At the r²SCAN level, AuHg2BSe2S2 [Pmn21] shows a lowest optical phonon at the zone centre (negative if imaginary) of 26.76 cm⁻¹.

At the r²SCAN level, the (Y_Zn + Zn_Y) defect complex in Y$_{2}$ZnS$_{4}$ [Pnma, no. 62] (charge: 0) (remark: ends as another defect, in which an exchanged atom lies far from the site that it was given) shows an energy to exchange two nearby atoms of 1.73 eV.

At the r²SCAN level, Y2Ga2Sn [Cmmm] shows a mean Bader basin volume (Y) of 17.4 Å³, a mean Bader basin volume (Ga) of 23.0 Å³ and a mean Bader basin volume (Sn) of 35.3 Å³.

At the r²SCAN level, La$_{2}$IrSn [Cmcm, no. 63] shows an absorption of a small sphere in water (400 to 700 nm) of 15 μm²/μm³ and an absorption of a small sphere in water (700 to 1350 nm) of 7.0 μm²/μm³.

At the r2SCAN+rVV10 level, Y$_{4}$Cu$_{3}$Bi$_{8}$ [P$\bar{4}$m2, no. 115] shows a states at Fermi level with spin-orbit coupling of 0.31 per eV per atom.

According to r2SCAN+rVV10, AgCuGa2Te2Se2 [C2] has a nearest neighbours (Ga–Se) of 2.44 Å, a nearest neighbours (Cu–Se) of 2.45 Å, a nearest neighbours (Cu–Te) of 2.56 Å and a nearest neighbours (Ag–Se) of 2.62 Å.

At the r²SCAN level, FeCo$_{4}$Ni$_{8}$ [I4/m, no. 87] shows a density of 9.10 g/cm³, an energy above competing phases of 23 meV/atom, a cohesive energy of 4.71 eV/atom and a states at Fermi level of 0.67 per eV per atom.

At the r2SCAN with HSE06 band edges level, substitutional Si on the B site (Si$_{\mathrm{B}}$) in boron nitride (BN) [F$\bar{4}$3m, no. 216] (in the growth regime where the defect forms most readily) (remark: further charges may be stable) shows a formation energy with Fermi level in mid gap of 2.50 eV.

At the r2SCAN+rVV10 level, Ba$_{4}$RhPd [C2/c, no. 15] shows an elastic constant (C44) of 5.3 GPa, an elastic constant (C55) of 10.1 GPa, an elastic constant (C66) of 7.4 GPa, an elastic constant (C15) of 0.1 GPa, an elastic constant (C25) of 0.2 GPa and an elastic constant (C35) of 0.3 GPa.

At the r2SCAN with HSE06 band edges level, substitutional Eu on the Sr site (Eu$_{\mathrm{Sr}}$) in Li$_{2}$SrGeS$_{4}$ [I$\bar{4}$2m, no. 121] shows a zero phonon line (electron capture at charge +1) of 2.48 eV, a relaxation energy (electron capture at charge +1) of 0.26 eV, an emission peak if radiative (electron capture at charge +1) of 2.22 eV and an emission width at 300 K (electron capture at charge +1) of 0.27 eV.

According to r²SCAN, La6Pt2C [P21/c] has a net moment of 0.05 μB per atom.

At the PBEsol level, Ta$_{3}$Mn$_{3}$Ir$_{3}$Al$_{2}$Tl [Imm2, no. 44] (-2.25% (001) biaxial strain) shows a volume of 14.1 Å³ per atom.

According to HSE06, ZrMo$_{2}$N$_{3}$ [P$\bar{6}$m2, no. 187] has a density of states within about 0.4 eV of the Fermi level of 0.317 states/eV per atom.

According to r²SCAN, Ca$_{2}$Pd$_{5}$Au$_{2}$Bi [P4/mbm, no. 127] has a shear modulus of 28 GPa and a Young's modulus of 77 GPa.

At the r²SCAN level, Rb$_{2}$SOF$_{4}$ [Cmcm, no. 63] shows a nearest neighbours (S–O) of 1.44 Å, a nearest neighbours (S–F) of 1.93 Å and a nearest neighbours (Rb–F) of 2.80 Å.

At the r2SCAN+SOC level, p-type carriers in TeSe$_{4}$ [Cc, no. 9] (remark: The undoped crystal's own electrons and holes change the coefficient by 10 μV/K or more up to 10¹⁸ per cm³ at 600 K and up to 10¹⁹ at 900 K, and the second set's often at heavier doping and lower temperature too. Those values hang on the gap, and on giving electrons and holes the same relaxation time. r2SCAN usually makes a gap too narrow. HSE06 gives these bands a gap of 1.09 eV) shows a Seebeck coefficient at 300 K (doping 1e+18 per cm³) of 560 μV/K, a Seebeck coefficient at 300 K (doping 1e+19 per cm³) of 363 μV/K, a Seebeck coefficient at 300 K (doping 1e+20 per cm³) of 173 μV/K and a Seebeck coefficient at 300 K (doping 1e+21 per cm³) of 30 μV/K.

According to r2SCAN+SOC, p-type carriers in yttrium nitrate (Y(NO$_{3}$)$_{3}$) [P2$_{1}$/c, no. 14] (remark: The holes are so heavy that they may hop rather than move in bands, which the calculation assumes) has a Seebeck coefficient at 600 K (doping 1e+18 per cm³) of 802 μV/K, a Seebeck coefficient at 600 K (doping 1e+19 per cm³) of 604 μV/K, a Seebeck coefficient at 600 K (doping 1e+20 per cm³) of 405 μV/K and a Seebeck coefficient at 600 K (doping 1e+21 per cm³) of 205 μV/K.

According to r²SCAN, Sc$_{3}$ZrNi [C2/m, no. 12] has a resistivity times mean free path along worst axis of 27.8 ×10⁻¹⁶ Ω m² and a spin polarisation of current of 7 %.

At the r²SCAN level, Zr$_{2}$RuPdSb$_{2}$ [I$\bar{4}$2d, no. 122] shows a powder d of 31.9 pm/V, a largest d with pump and harmonic polarised alike of 43.6 pm/V and a Miller ratio of 0.008 pm/V.

At the r²SCAN level, Y$_{2}$Pd$_{4}$ZnGe$_{3}$ [P$\bar{4}$m2, no. 115] (remark: metallic, and in good metals electrons carry most of the heat) shows a bulk over shear modulus of 3.73, a longitudinal sound speed of 4.58 km/s, a transverse sound speed of 2.04 km/s, a mean sound speed of 2.30 km/s, a Debye temperature of 260 K and a minimum lattice thermal conductivity of 0.70 W/(m K).

According to r2SCAN+U, MnTiO$_{4}$ [P2$_{1}$/c, no. 14] (calculated at 600 K) has a cubic forces at classical thermal displacements percent of harmonic of 19, a four phonon percent of heat carrying phonons scattering of 12 and a tunnelling percent of conductivity of 15.

According to PBEsol, Cu2MnGa [Fm-3m] has an elastic constant C12 of 141.6 GPa, an elastic constant C44 of 103.3 GPa, a largest spin moment on one atom of 3.319 μB and a Poisson's ratio (Hill average) of 0.381.

At the r²SCAN level, Ca4LaYN4 [P2/m] shows a density of 3.486 g/cm³, a mean distance to the nearest neighbour of 2.433 Å, a lattice constant a of 6.254 Å, a lattice constant b of 3.596 Å, a lattice constant c of 9.633 Å and a β of the conventional cell of 102.4 °.

According to r2SCAN+rVV10 with HSE06 band edges, a Te monovacancy (V$_{\mathrm{Te}}$) in BaCa$_{5}$Te$_{6}$ [C2/m, no. 12] (on the 8j site with fractional coordinates 0.24, 0.33, 0.74) (remark: further charges may be stable) has an emission width at 300 K (hole capture at charge +1) of 0.42 eV.